First-principles data

Crystal & Symmetry & System & Theory & Birefringence (λ = 2090 nm) & Minimum phase-matchable second-harmonic wavelength λSH [nm] \\
\hline
LiAlS2 & Pna21 & wavelength: 2090 & crystal optics for second-harmonic generation (r2SCAN's bands, shifted to HSE06's gap) & 0.031 & 661 \\